BeZn2CdTe4 (Pm) by PBEsol → volume of the conventional unit cell 221.9 Å³, number of formula units Z 1
antiperovskite Li3TeH by PET-MAD-S 1.6 (machine-learned potential) → unit-cell volume (Z = 1) 74.33 Å³